Calculated properties

| Crystal | Space group | Theory | Result |
|---|---|---|---|
| Mg₂NF | I4₁/amd | r²SCAN | unit cell volume (Z = 4) 173.9 Å³; volume per atom 10.87 Å³ |
| SiGe | R-3m | Tersoff (force field) | unit cell volume (hexagonal axes, 24 atoms) 510.6 Å³ |
| LiCrTcO₄ | Pc | r2SCAN+U | unit cell volume 287.8 Å³; number of atoms in the cell 28 |
| CdZnGeO₃ | P2₁/c | r²SCAN | unit cell volume 354.7 Å³; number of formula units Z 4 |
| L10 FeAu | - | EAM (force field) | unit cell volume 28.36 Å³; number of atoms in the cell 2; volume per atom 14.18 Å³ |
| Sc₂Mn₂PbSi | Imma | r²SCAN | unit cell volume (Z = 4) 470.3 Å³; volume per atom 19.60 Å³ |
| MgNi2SbO6 | R3 | r2SCAN+U | unit cell volume (hexagonal axes, 30 atoms) 309.3 Å³; volume per atom 10.31 Å³ |
| NbMo₆ | R-3m | r²SCAN | unit cell volume (hexagonal axes, 21 atoms) 335.3 Å³ |
| V₂CN | P4/mmm | PET-MAD-S 1.6 (machine-learned potential) | unit cell volume 35.15 Å³; number of atoms in the cell 4 |
| Sr₃P₄ | Fdd2 | r2SCAN+rVV10 | unit cell volume 1441 Å³; number of atoms in the cell 56 |
| CdPbS2 | P-4m2 | LDA | unit cell volume 113.2 Å³; number of formula units Z 1 |
| MnCu₄S₅ | I-4 | GGA-PBEsol | unit cell volume (20 atoms) 338.3 Å³ |
| Rb₃PBr₆ | Fm-3m | vdW-DF-cx | unit cell volume (40 atoms) 1454 Å³ |
| Hf₆GaAs₂ | P3 | MACE-MPA-0 (machine-learned potential) | unit cell volume 344.2 Å³; number of atoms in the cell 18 |
| Hg₂SiTe₄ | I-42m | r2SCAN+rVV10 | unit cell volume 469.7 Å³; number of formula units Z 2 |
| InSb | Cmc2₁ | PET-MAD-S 1.6 (machine-learned potential) | unit cell volume (8 atoms) 279.6 Å³; volume per atom 34.95 Å³ |
| YHf5N6 | C2/m | PET-OMat-S (machine-learned potential) | unit cell volume 289.2 Å³; number of formula units Z 2; volume per atom 12.05 Å³ |
| In₃P₂Sb | F222 | GGA-PBEsol | unit cell volume (Z = 4) 678.5 Å³ |
| TaNb2 | Cmmm | PET-MAD-S 1.6 (machine-learned potential) | unit cell volume (Z = 4) 218.8 Å³; volume per atom 18.23 Å³ |
| Ti2BN | Cmcm | HSE | unit cell volume (16 atoms) 159.1 Å³; volume per atom 9.942 Å³ |
| Sn₂CSi₅ | P-42m | r²SCAN | unit cell volume 161.8 Å³; number of formula units Z 1; volume per atom 20.22 Å³ |
| Ba₄Te₃O | Pm-3m | GGA-PBEsol | unit cell volume (Z = 1) 304.7 Å³ |
| CoPt₂Ni | P3m1 | PET-OMat-S (machine-learned potential) | unit cell volume 54.38 Å³; number of atoms in the cell 4 |
| KFeO₂ | C2/c | r2SCAN+U | unit cell volume (Z = 4) 282.9 Å³ |